Computed values

Q: What does PBEsol give for ordered MgHf0.5Ti0.5O3 [I4mm]?
A: The volume of the unit cell is 259.6 Å³ and the number of atoms in the cell is 20.

Q: What does r²SCAN+rVV10 give for Pd3PtSe8 [R-3m]?
A: The volume of the unit cell (hexagonal axes, Z = 3) is 796.0 Å³.

Task: estimate the PBEsol result for PtLaGe3 [P2/m].
Answer: volume of the unit cell 205.6 Å³ and number of formula units Z 2

Task: estimate the r2SCAN result for Nb6Li5KO12 [P31m].
Answer: volume of the unit cell 491.5 Å³ and number of atoms in the cell 48